{"formula": "NbNiAs", "sg": "Pnma, #62", "xc": "r2SCAN meta-GGA", "second-highest principal plasma energy divided by the highest": 0.99, "solar absorptivity of a planar surface [%]": 45, "light transmittance τ_v of a layer of thickness 10 nm under daylight illumination [%]": 23, "localised surface plasmon Q factor (−ε_1/ε_2) for 633 nm light": 0.00, "reflectivity R(λ = 633 nm) [%]": 51, "polarization contrast in reflectance at 633 nm [points]": 3}
{"formula": "Mg6Ti3C2O7", "sg": "P-3m1, #164", "xc": "r2SCAN meta-GGA", "second-highest principal plasma energy divided by the highest": 1, "solar absorptivity of a planar surface [%]": 68, "light transmittance τ_v of a layer of thickness 200 nm under daylight illumination [%]": 3, "localised surface plasmon Q factor (−ε_1/ε_2) for 555 nm light": 0.00, "reflectivity R(λ = 555 nm) [%]": 15, "polarization contrast in reflectance at 555 nm [points]": 15}